TaFe₂Zn (space group Fm3̄m, No. 225)
functional: DFT-r2SCAN
avg. Bader charge (Ta): 0.76 e
avg. Bader charge (Fe): -0.33 e
avg. Bader charge (Zn): -0.10 e

Mn₂CuGa₄ (space group I4/mmm, No. 139)
functional: DFT-r2SCAN
stiffness matrix element C11: 101 GPa
stiffness matrix element C12: 96.3 GPa
stiffness matrix element C13: 77.1 GPa
stiffness matrix element C33: 134 GPa
stiffness matrix element C44: 66.2 GPa
stiffness matrix element C66: 75.9 GPa

Mg₂GeSe₄ (space group Pnma, No. 62), missing Ge atom
functional: r2SCAN with HSE06 band edges
remark: further charges may be stable
zero-phonon line for hole capture in charge state 0: 1.28 eV

ZrPtIn (space group P-62m)
functional: DFT-r2SCAN
bulk modulus B0: 153 GPa